Computed values

| formula | symmetry | case | functional | remark | result |
|---|---|---|---|---|---|
| Cs4HTeBr | I4mm | - | r²SCAN+rVV10 | - | shortest Cs–H distance 2.87 Å; shortest Cs–Te distance 3.69 Å; shortest Cs–Br distance 3.71 Å |
| ZrTi2Fe9 | R-3m, no. 166 | - | r²SCAN | - | main component Vzz of the EFG tensor at Zr 7.57 ×10²¹ V/m²; EFG asymmetry parameter η at the Zr site 0.00; Zr NQCC (absolute value) 32.2 MHz; highest nuclear quadrupole resonance frequency of zirconium 9.67 MHz; main component Vzz of the EFG tensor at Ti 0.27 ×10²¹ V/m²; EFG asymmetry parameter η at the Ti site 0.00 |
| LaPd2Au | R-3m, no. 166 | - | r²SCAN | - | Au 5d electron count per atom (filled states) 9.6; band center ε_5d − EF of occupied Au states -4.47 eV |
| Ag2V2O7 | P-1, no. 2 | - | r²SCANh | - | average volume per atom 13.9 Å³/atom |
| C4H2F2N2O3 | P2_12_12_1, no. 19 | - | r²SCAN+rVV10 | - | elastic stiffness C11 22.9 GPa; elastic stiffness C12 22.9 GPa; elastic stiffness C13 10.4 GPa; elastic stiffness C22 31.6 GPa; elastic stiffness C23 16.5 GPa; elastic stiffness C33 19.0 GPa |
| NbZn3Al3 | R-3m, no. 166 | - | r²SCAN | - | Nb 4d partial density of states at the Fermi level per eV per Nb atom 0.42; Zn 3d partial density of states at the Fermi level per eV per Zn atom 0.006; Al 3p partial density of states at the Fermi level per eV per Al atom 0.23 |
| Y6RhPd2 | P2_1/c, no. 14 | - | r²SCAN | - | ρ × λ (worst axis) 47.2 ×10⁻¹⁶ Ω m² |
| InSbCl6 | P3, no. 143 | - | r²SCAN + spin-orbit coupling | - | r²SCAN bandgap including SOC 3.04 eV |
| NpCu5Al7 | Imm2, no. 44 | - | r²SCAN | - | magnetization M 0.00 μ_B/atom |
| Rh4ZnIn3 | P4/mmm | - | r²SCAN | - | incompressibility 178 GPa |
| TiRhZn2 | P2_1/m, no. 11 | - | r²SCAN | - | ρ × λ (worst axis) 18.5 ×10⁻¹⁶ Ω m² |
| CrNi5As | P4/mmm, no. 123 | - | r²SCAN | - | interband contribution to ε2 at 0.5 eV 68; interband contribution to ε2 at 0.75 eV 45; interband contribution to ε2 at 1 eV 42; interband contribution to ε2 at 1.25 eV 42; interband contribution to ε2 at 1.5 eV 47; interband contribution to ε2 at 2 eV 28 |
| Cs3Ac3PaS8 | R-3m, no. 166 | - | HSE06 | - | calculated smallest direct gap 1.96 eV |
| Mn2CoIn | F-43m, no. 216 | - | AM05 | not the ground state | average volume per atom 13.9 Å³/atom |
| C18H3BF12 | Aea2 | - | r²SCAN+rVV10 | - | main component Vzz of the EFG tensor at B 4.20 ×10²¹ V/m²; EFG asymmetry parameter η at the B site 0.03; B NQCC (absolute value) 4.12 MHz; highest nuclear quadrupole resonance frequency of boron 2.06 MHz |
| wurtzite GaN | - | In hopping between interstitial positions, +3 charge state | HSE06 | In r2SCAN a form with the displaced host atom further from the guest, or the host further rearranged, lies up to 0.3 eV below the lowest compact form; this method missed its lab check | migration barrier in the (0 0 1) plane 1.07 eV |